r²SCAN predicts that K$_2$ZnTe$_2$ (Ibam) (temperature: 600, carriers: electrons, doping: 19) has an AMSET electron mobility along the second-best axis at 600 K of 4 cm2/V·s, a relative contribution of polar optical phonons to electron scattering in the pure crystal at 600 K of 99 %, a polar optical phonon scattering rate of electrons in the pure crystal at 600 K of 505.3 per ps, a μ$_n$ from AMSET at 600 K and 10¹⁹ electrons/cm³ of 3 cm2/V·s, an electrical conductivity at an electron concentration of 10¹⁹ cm⁻³ and 600 K (AMSET) of 5 S/cm and a maximum n-type power factor along the best axis at 600 K (AMSET) of 5.4 μW/(cm K²).